DFT results

* Ni0.5Fe0.5Al [Pm-3m], random alloy: DFT-r2SCAN mean absolute spin magnetic moment within Fe atomic spheres 1.91 μB
* LaVxTi1−xO3 (x = 0.5) [#62], configurationally random alloy: r2SCAN+U mean absolute spin magnetic moment within Ti atomic spheres 0.06 μB, mean absolute spin magnetic moment within V atomic spheres 1.98 μB
* Cr2.25Ta0.75B4 [#71], configurationally random alloy: DFT-r2SCAN mean absolute spin magnetic moment within Cr atomic spheres 1.54 μB
* Ba5V1.25Cr3.75O14 [#12], configurationally random alloy: r2SCAN+U (remark: The cell didn't keep the structure that is given, since the atoms of one kind of site moved 0.09 Å together, so its values are those of a distorted form) mean absolute spin magnetic moment within Cr atomic spheres 1.95 μB, mean absolute spin magnetic moment within V atomic spheres 0.59 μB
* ZnVFeO4 [Fd-3m], random alloy: r2SCAN+U mean absolute spin magnetic moment within Fe atomic spheres 3.99 μB, mean absolute spin magnetic moment within V atomic spheres 1.51 μB, mean absolute spin magnetic moment within O atomic spheres 0.10 μB
* Ta2.5V2.5Ge3 [#140], configurationally random alloy: DFT-r2SCAN mean absolute spin magnetic moment within Ta atomic spheres 0.05 μB, mean absolute spin magnetic moment within V atomic spheres 0.73 μB
* CaVxTi1−xO3 (x = 0.875) [#62], configurationally random alloy: r2SCAN+U mean absolute spin magnetic moment within V atomic spheres 0.75 μB
* SrxAg1−xO (x = 0.933) [#225], configurationally random alloy: DFT-r2SCAN mean absolute spin magnetic moment within Ag atomic spheres 0.31 μB
* V0.875Sn0.125O2 [Pmma], random alloy: r2SCAN+U (remark: The cell didn't keep the structure that is given, since the atoms of one kind of site moved 0.20 Å together, so its values are those of a distorted form) mean absolute spin magnetic moment within V atomic spheres 0.82 μB
* Co2Mn0.5V0.5Al [#225], configurationally random alloy: DFT-r2SCAN mean absolute spin magnetic moment within Co atomic spheres 0.98 μB, mean absolute spin magnetic moment within Mn atomic spheres 3.18 μB, mean absolute spin magnetic moment within V atomic spheres 0.37 μB, mean absolute spin magnetic moment within Al atomic spheres 0.06 μB